Simulation summary

YLaMgO$_{4}$ (Aem2, no. 39)
functional: MACE-MPA-0 (machine-learned potential)
volume of the conventional unit cell (28 atoms): 375.6 Å³

RuSc$_{2}$ (I4/mmm, no. 139)
functional: PBEsol
cell volume: 115.3 Å³
number of formula units Z: 2

Cd2SeTe (P3m1)
functional: SevenNet-0 (machine-learned potential)
cell volume (4 atoms): 132.5 Å³

AlCuPt$_{2}$ (Pmmm, no. 47)
functional: HSE06
cell volume V (4 atoms): 55.06 Å³

ordered TiSi$_{0.5}$Ge$_{0.5}$ (Cmmm, no. 65)
functional: r2SCAN
cell volume V: 121.6 Å³
number of atoms in the cell: 8

Sm$_{4}$NdCe$_{3}$N$_{8}$ (R$\bar{3}$m, no. 166)
functional: r2SCAN
unit cell volume (hexagonal axes): 781.9 Å³
number of atoms in the cell: 48

NbLaO$_{4}$ (I4$_{1}$/amd, no. 141)
functional: SevenNet-l3i5+D3(BJ) (machine-learned potential)
volume of the conventional unit cell: 397.9 Å³
number of atoms in the cell: 24

Al$_{2}$GaN$_{3}$ (I$\bar{4}$m2, no. 119)
functional: PBEsol
unit cell volume: 129.5 Å³
number of atoms in the cell: 12

AuCsPSeS$_{2}$ (C2/m, no. 12)
functional: r2SCAN+rVV10
volume of the conventional unit cell: 668.2 Å³
number of formula units Z: 4
volume per atom: 27.84 Å³

Cu$_{2}$AuY$_{3}$ (P4/mmm, no. 123)
functional: optB88-vdW
unit cell volume (6 atoms): 129.5 Å³
volume per atom: 21.59 Å³

Ga$_{2}$Fr$_{2}$P$_{2}$O (C2/m, no. 12)
functional: r2SCANh
volume of the unit cell: 363.3 Å³
number of atoms in the cell: 14

LaZrCo2Si2 (P-3m1)
functional: MACE-MPA-0 (machine-learned potential)
conventional cell volume: 108.0 Å³
number of formula units Z: 1

MgCdGe2Bi4 (I-4)
functional: PBEsol
unit cell volume (16 atoms): 545.8 Å³

Os$_{2}$YLaGe$_{2}$Si$_{4}$ (Amm2, no. 38)
functional: PBEsol
unit cell volume: 360.4 Å³
number of formula units Z: 2

InPdTiMg (P4mm, no. 99)
functional: r2SCAN
unit cell volume: 72.68 Å³
number of atoms in the cell: 4

Cu4Ag4Al (Cm)
functional: PET-OMat-S (machine-learned potential)
unit cell volume (Z = 2): 267.2 Å³

Al$_{4}$GaPSb$_{4}$ (R3m, no. 160)
functional: r2SCAN
unit cell volume (hexagonal axes): 823.2 Å³
number of formula units Z: 3
volume per atom: 27.44 Å³

Zr$_{2}$HfY$_{3}$P$_{6}$ (C2/m, no. 12)
functional: BEEF-vdW
cell volume V: 486.0 Å³
number of atoms in the cell: 24
volume per atom: 20.25 Å³

Ti2Nb2Ge3 (R-3m)
functional: PBEsol
volume of the conventional unit cell (hexagonal axes): 367.8 Å³
number of formula units Z: 3

NaBO$_{2}$ (R$\bar{3}$c, no. 167)
functional: SCAN
volume of the unit cell (hexagonal axes, Z = 18): 758.9 Å³
volume per atom: 10.54 Å³

Ti2Ta2NbVC6 (Amm2)
functional: PBEsol
unit-cell volume (24 atoms): 247.4 Å³

SnTiSrBaO$_{6}$ (Pmmm, no. 47)
functional: PBE
conventional cell volume: 134.1 Å³
number of atoms in the cell: 10
volume per atom: 13.41 Å³

In3Al2PSb4 (C2)
functional: PBEsol
conventional cell volume: 598.6 Å³
number of formula units Z: 2

Ge3Si3N8 (R3)
functional: PET-OMat-S+D3(BJ) (machine-learned potential)
unit cell volume (hexagonal axes): 440.3 Å³
number of atoms in the cell: 42
volume per atom: 10.48 Å³